Simulation summary

YIn$_{2}$GaN$_{4}$ (space group #139) by PET-OMAD-S (machine-learned potential) → unit cell volume (Z = 2) 198.0 Å³
Mg$_{2}$Ge$_{3}$ZnS$_{6}$ (space group #10) by DFT (r2SCAN) → unit cell volume 219.8 Å³, number of formula units Z 1
K2Zn(CN)4 (space group Fd-3m) by DFT (LDA) → unit cell volume 1791 Å³, number of formula units Z 8
cubic perovskite BaTiO$_{3}$ by MACE-MPA-0 (machine-learned potential) → unit cell volume 65.52 Å³, number of atoms in the cell 5
CsRb$_{5}$Au$_{2}$C$_{8}$N$_{8}$ (space group #1) by HISS+SOC (remark: doubtful: the cell isn't fully relaxed) → unit cell volume 562.5 Å³, number of formula units Z 1, volume per atom 23.44 Å³
Ni$_{3}$Sb$_{2}$Te$_{2}$ (space group #12) by DFT (r2SCAN) → unit cell volume (Z = 2) 275.2 Å³, volume per atom 19.66 Å³
Mg$_{3}$(BO$_{3}$)(CO$_{3}$)(OH) (space group #4) by hybrid DFT (HSE06) → unit cell volume (26 atoms) 238.2 Å³, volume per atom 9.160 Å³
Zr2Nb2C3As (space group P63/mmc) by DFT (r2SCAN) → unit cell volume (Z = 2) 218.6 Å³, volume per atom 13.66 Å³
Na$_{3}$AsS$_{4}$ (space group #161) by DFT (r2SCAN) → unit cell volume (hexagonal axes) 1055 Å³, number of formula units Z 6
NiAu$_{6}$Cu$_{5}$ (space group #71) by DFT-PBEsol → unit cell volume 338.6 Å³, number of formula units Z 2
HgF2·2H2O (space group C2/m) by optB86b-vdW → unit cell volume 183.6 Å³, number of atoms in the cell 18
FrRb$_{2}$Ag$_{3}$Sb$_{2}$ (space group #166) by PET-MAD-S 1.6 (machine-learned potential) → unit cell volume (hexagonal axes, Z = 3) 854.9 Å³
BaHgTe$_{2}$ (space group #140) by hybrid DFT (HSE06) → unit cell volume (16 atoms) 537.3 Å³, volume per atom 33.58 Å³
PdInCl$_{6}$ (space group #2) by DFT (r2SCAN) → unit cell volume (Z = 1) 185.6 Å³, volume per atom 23.21 Å³
ZrMo$_{7}$ (space group #123) by DFT-PBEsol → unit cell volume 126.8 Å³, number of formula units Z 1
LuScH2Br4 (space group P-62m) by rev-vdW-DF2 → unit cell volume 481.8 Å³, number of formula units Z 3, volume per atom 20.08 Å³